Calculated properties

Compound & Space group & Method & CIE L* & CIELAB red-green coordinate a* & CIE 1976 b* coordinate & Colour coordinate C* (CIELAB) \\
\hline
PdCuSb2 & P-3m1 & DFT (r2SCAN) & 90 & -1 & 6 & 6 \\
Ca2 Ge4 Ir3 Zn1 & P-4m2 & DFT (r2SCAN) & 78 & 9 & 8 & 12 \\
C1 Sb2 Ta2 & R-3m & r2SCAN+rVV10 & 77 & -2 & 3 & 4 \\
Al1 Ca1 Mg14 & Amm2 & DFT (r2SCAN) & 95 & 0.00 & 1 & 1 \\
Ba3 Mg9 Zn2 & Immm & DFT (r2SCAN) & 84 & 2 & 0.00 & 3 \\
Ga2 Ni3 Y1 & Cmmm & DFT (r2SCAN) & 79 & 0.00 & 10 & 10 \\
Y5Te & P4/mmm & DFT (r2SCAN) & 74 & 0.00 & 0.00 & 0.00 \\
Ir1 La2 Ru3 & R-3m & DFT (r2SCAN) & 84 & 2 & 7 & 7 \\
Hf2 Sc1 Zn2 & Cmcm & DFT (r2SCAN) & 78 & 0.00 & 0.00 & 0.00 \\
Zr6NiAl2 & P-62m & DFT (r2SCAN) & 79 & 1 & 2 & 3 \\
Ag2 Ba2 Sn1 & C2/c & DFT (r2SCAN) & 77 & 0.00 & 7 & 7 \\
Al2 Au4 Ca1 Sc1 & R-3m & DFT (r2SCAN) & 82 & 4 & 8 & 9 \\
B6 Nb2 Ti3 & Cmmm & DFT (r2SCAN) & 75 & -1 & 1 & 1 \\
Ag4 La1 Mg6 & P-6m2 & DFT (r2SCAN) & 85 & 6 & 7 & 9 \\
Ge1 Pd4 Sb3 Sr2 & P-4m2 & DFT (r2SCAN) & 80 & -3 & 35 & 35 \\
Ag1 Ga4 Mg5 & P4/mmm & DFT (r2SCAN) & 92 & 5 & 8 & 9 \\
In3 La1 & I4/mmm & DFT (r2SCAN) & 88 & -3 & 5 & 6 \\
Co1 Mn2 O9 Sr3 & C2/m & r2SCAN+U & 67 & -4 & 10 & 11 \\
Nd3Cu4Ge4 & Immm & DFT (r2SCAN) & 73 & 1 & -2 & 3 \\
Ge1 Pt4 Si3 Y2 & P-4m2 & DFT (r2SCAN) & 74 & 1 & 12 & 12 \\
Mo3 Sc2 Si4 & P21/c & DFT (r2SCAN) & 76 & 0.00 & 1 & 1 \\
Pd3 Rh1 Sc4 & P4/mmm & DFT (r2SCAN) & 72 & 2 & 25 & 25 \\
La4 P3 & R-3m & r2SCAN+rVV10 & 61 & -3 & -5 & 6 \\
Sc6Ge2PS3 & C2/m & DFT (r2SCAN) & 70 & 0.00 & 5 & 5 \\